Calculated properties

We ran r2SCAN+rVV10 on CaSb2 (space group P21/m) and found that its net magnetic moment is 0.00 μB/formula unit. When Mn2F5 (space group Pc) is calculated with r2SCAN+U+rVV10, the total magnetic moment per formula unit is 9.00 μB. When Ag4SnGe3P4H12I8Br4 (space group P1) is calculated with HSE06, the total magnetic moment is 0.00 μB per formula unit. When KNaNi2O4 (space group P1, triclinic) is calculated with r2SCAN+U, the magnetic moment is 0.00 μB per formula unit. When HfO6Ti2 (space group P42/mnm, tetragonal) is calculated with HSE06, the total magnetic moment is 0.00 μB per formula unit. We ran r²SCAN on Zr2MoCN (space group Pmma) and found that its total spin moment is 0.00 μB/formula unit. We ran GAM on CrNi8 (space group I4/mmm) and found that its magnetic moment is 7.15 μB/formula unit. When CrGe15O48Sr16 (space group Fm-3m, cubic) is calculated with r2SCANh (remark: the magnetic order is undecided), the net magnetisation per formula unit is 2.00 μB.